According to r²SCAN+D4, tetragonal Cs2Ba2AsSb (P4mm, no. 99) (P = 2 GPa) has a lowest zone-center optical phonon frequency (negative if imaginary) of 31.84 1/cm.

According to hybrid DFT (HSE06), the point defect Ga_{Al} (8-fold site) in trigonal CoAgAl3 (P3m1, no. 156) (substitution level 1/18) has a substitution energy of 0.25 eV.

According to r²SCAN+rVV10, monoclinic C8H13I2NO (P21, no. 4) has a V_zz(O) of -18.0 ×10²¹ V/m², an oxygen electric field gradient (EFG) asymmetry parameter of 0.26, an O quadrupolar coupling constant C_Q (absolute value) of 11.1 MHz, a highest O NQR frequency of 3.30 MHz, a V_zz(N) of 2.22 ×10²¹ V/m² and a nitrogen electric field gradient (EFG) asymmetry parameter of 0.93.

According to r²SCAN with HSE06 band edges, the AuGa2/3C-SiC(110) metal-semiconductor junction (remark: this method failed its lab check) has an n-type Schottky barrier height of 0.61 eV and a p-type Schottky barrier height of 1.61 eV.

According to r²SCAN+rVV10, tetragonal Ga2SeS2 (I41md, no. 109) (at T = 300 K) has a frequency ω at which the normalized cumulative κ_L of 100 nm grains reaches 50% of 50 1/cm and a frequency ω at which the normalized cumulative κ_L of 100 nm grains reaches 90% of 192 1/cm.

According to r²SCAN shifted to the HSE06 gap, tetragonal Hf2RuPdSb2 (I-42d, no. 122) has a RI (long-wavelength limit) of 3.93, a high-frequency relative permittivity of 15.4, a refractive index at 589 nm of 5.09, a birefringence Δn at long wavelengths of 0.021, a birefringence value (Δn) at λ = 589 nm of 0.020 and a direct absorption onset at α = 1 μm⁻¹ of 1.83 eV.

According to G0W0@r²SCAN, cubic Ba2TiNbO6 (Fm-3m, no. 225) has a quasiparticle band narrowing at the Fermi energy (G₀W₀ on top of r²SCAN) of 6 %, an occupied bandwidth from G₀W₀ on top of r²SCAN of 0.53 eV and a quasiparticle renormalization factor Z at E_F from G₀W₀ on top of r²SCAN of 0.60.

According to DFT (r2SCAN), rhombohedral Y4IrAg3 (R-3m, no. 166) has a mean Y Bader volume of 16.2 Å³, a mean Ir Bader volume of 33.3 Å³ and a mean Ag Bader volume of 27.9 Å³.

According to DFT (r2SCAN), crystalline Zr3HfN4 in contact with a-ZrO2, interfacial oxygen 2 nm⁻² (remark: a learned potential made the glass) has a vacuum work function of the separated metal slab of 4.550 eV and an unrelaxed interfacial separation energy per unit area of 4.539 J/m².

According to DFT (r2SCAN), NdMgCu4 (F-43m) has a 400–700 nm absorption cross section per volume of a sphere in water in the small-particle limit of 21 μm²/μm³ and a 700–1350 nm absorption cross section per volume of a sphere in water in the small-particle limit of 4.1 μm²/μm³.

According to DFT (r2SCAN), orthorhombic CaMg2WN4 (Pmn21, no. 31) (at T = 300 K) has a median mean free path Λ of thermal energy carriers of 110 nm, a median v_g (heat carriers) of 3.3 km s⁻¹ and a median phonon scattering time for heat-carrying modes of 29 ps.

At the DFT (r2SCAN) level, orthorhombic MnNi2P (Pnma, no. 62) shows an electronic density of states at the Fermi level N(E_F) of 0.35 per eV per atom.

According to hybrid DFT (HSE06), the point defect Cl_{O} in orthorhombic Cd3ZnO4 (Pmn21, no. 31) (4b position, fractional coordinates 0.23, 0.68, 0.6) (remark: further charges may be stable) has a transition level ε(0/1+) measured from the VBM of 1.29 eV and a transition level ε(0/1+) measured down from the CBM of 0.01 eV.

According to r²SCAN+rVV10 and r²SCAN, orthorhombic BaCuScTe3 (Cmcm, no. 63) has an effective LO phonon energy ħω_LO of 22 meV.

According to hybrid DFT (HSE06), the point defect Vac_{O} in B-Nb2O5 (C2/c, no. 15) (Wyckoff site 8f, x = 0.11, y = 0.45, z = 0.97) (remark: further charges may be stable) has a PL FWHM (300 K, hole capture, initial charge +1) of 0.70 eV.

According to Boltzmann equation in r²SCAN+rVV10, HgZnTeSe (R3m) has a relative coherence contribution to the lattice thermal conductivity at room temperature (BTE, r2SCAN) of 4.95 %, a ratio of maximum to minimum directional lattice thermal conductivity at room temperature from the Boltzmann transport equation with the r2SCAN functional of 1.83, a worst-direction phonon thermal conductivity k_ph at room temperature (Boltzmann transport, r2SCAN) of 0.91 W/m-K, a mean ratio of phonon line width to phonon frequency at room temperature (DFT-BTE, r2SCAN) of 4.95 % and a mean phonon thermal conductivity κ_ph at room temperature calculated using r2SCAN with van der Waals corrections of 1.41 W/m-K.

At the DFT (r2SCAN) level, rhombohedral In6IrO12 (R-3, no. 148) (at T = 300 K) shows a third- to second-order force ratio F_3/F_2 in percent at classical thermal displacements of 15, a percentage of the inverse lifetime of heat-carrying phonons due to four-phonon collisions of 26 and a Wigner coherence term as a percentage of total κ_L of 15.

According to DFT (r2SCAN), Ca2RuPt3Ge4 (P-4m2) has a B_0 of 128 GPa.

According to DFT (r2SCAN), orthorhombic La2Pd9Al (Cmmm, no. 65) has a L* of 81, a CIELAB red-green coordinate a* of 2, a color parameter b* of 3 and a CIELAB chroma of 3.

At the DFT (r2SCAN) level, a neutral Ge-on-Si antisite (site 3 of 5) in VW2GeSi5 (I4mm) (36-atom cell) shows a DOS within ~0.4 eV of E_F of 0.246 states/eV per atom.

At the hybrid DFT (HSE06) level, La2(HPO3)3 (Pnma) shows a theoretical min. direct gap of 7.30 eV and a theoretical band gap with SOC of 7.24 eV.

At the DFT (r2SCAN) level, trigonal Ba2SH2 (P-3m1, no. 164) (P = 3 GPa) shows a lowest zone-center optical phonon frequency (negative if imaginary) of 77.67 1/cm, a mean clamped-ion dielectric constant of 4.025, a directionally averaged long-wavelength refractive index of 2.006 and a birefringence (n_e − n_o) of 0.008.

According to DFT (r2SCAN), orthorhombic Co2Ni5Rh (Pbam, no. 55) has a plasma frequency of 4.99 eV, a root-mean-square Fermi velocity of 3.73 ×10⁵ m/s, a ρ_0λ product of 10.7 ×10⁻¹⁶ Ω m², a plasma frequency along the direction where it is lowest of 4.60 eV, a largest principal value of ω_p of 5.29 eV and a resistivity–mean free path product along the best axis of 9.68 ×10⁻¹⁶ Ω m².

At the PET-MAD-S 1.6 (machine-learned potential) level, tetragonal La4Sc (I4/m, no. 87) (remark: doubtful: it relaxed to a cell whose proportions differ from the given one's by over 8%) shows a stiffness matrix element C44 of 15.76 GPa, a Poisson's ratio from the Hill-averaged bulk and shear moduli of 0.362, a polycrystalline P-wave velocity of 2.853 km s⁻¹, an isotropic aggregate V_S of 1.325 km s⁻¹ and a θ_D from the mean sound velocity of 137.7 K.

According to DFT (r2SCAN), orthorhombic Rh6CuAl5 (Cmmm, no. 65) has a V_zz(Cu) of -0.42 ×10²¹ V/m², a copper electric field gradient (EFG) asymmetry parameter of 0.45, a Cu quadrupolar coupling constant C_Q (absolute value) of 2.25 MHz and a highest Cu NQR frequency of 1.16 MHz.

According to DFT (r2SCAN), orthorhombic Co3Ni (Pmm2, no. 25) has a net magnetic moment μ of 1.51 μB/atom.

According to r²SCAN+rVV10, rhombohedral K3GdCl6 (R-3, no. 148) has a Gd–Cl nearest-neighbor distance of 2.67 Å and a K–Cl nearest-neighbor distance of 3.05 Å.

At the DFT (r2SCAN) level, a self-trapped electron in thortveitite-type Sc2Ge2O7 (remark: The perfect crystal gains by a distortion that a defect or a carrier set off in another calculation, so it is probably unstable at 0 K, and these numbers are for the undistorted form) shows a polaron binding energy of 1.15 eV, an E_c − E_t of 3.70 eV, a strain energy of the distorted lattice of 2.46 eV and an activation energy for hopping of 1.15 eV.

According to DFT (r2SCAN), HoSe2 (P4/nmm) has a NN Se–Se separation of 2.86 Å and a Ho–Se nearest-neighbor distance of 2.94 Å.

At the DFT (r2SCAN) level, Sc3Re2Si4 (C2/c) shows a Sc 3d electron count per atom (filled states) of 2.0, a centre of gravity of the occupied Sc 3d states with respect to the Fermi energy of -2.21 eV, a Re 5d electron count per atom (filled states) of 6.2, a centre of gravity of the occupied Re 5d states with respect to the Fermi energy of -2.81 eV, a Si 3p electron count per atom (filled states) of 3.0 and a centre of gravity of the occupied Si 3p states with respect to the Fermi energy of -3.71 eV.

At the DFT (r2SCAN) level, the tetragonal BaReOsB2(0 0 1) surface (I-4m2, no. 119) shows a surface formation energy of 0.78 J/m².

At the DFT (PBEsol) level, tetragonal LiTaGa2 (P4/mmm, no. 123) shows a modulus of elasticity in shear of 81 GPa and a tensile modulus of 197 GPa.